Simulation summary

Bi4Li3La3 [No. 220]
functional: DFT-HSE06
remark: doubtful: it includes the strain energy of another functional's geometry
formation energy: -0.90 eV/atom

Mo4C [No. 4]
functional: DFT-r2SCAN
formation energy: 0.03 eV/atom

AuCu3O2 [No. 166]
functional: r2SCAN+U
formation energy: -0.45 eV/atom

RuNi2Cu [P4/mmm]
functional: DFT (LDA)
formation energy: 0.08 eV/atom